Computed values

Calculations on p-type conduction in Ga₅As₃S₃ (Pmm2, #25) with HSE06 + SOC yield a maximum power factor per unit relaxation time (PF/τ) at 300 K of 6.3 ×10¹⁰ W/(m K² s), a maximum power factor per unit relaxation time (PF/τ) at 600 K of 12 ×10¹⁰ W/(m K² s) and a maximum power factor per unit relaxation time (PF/τ) at 900 K of 18 ×10¹⁰ W/(m K² s).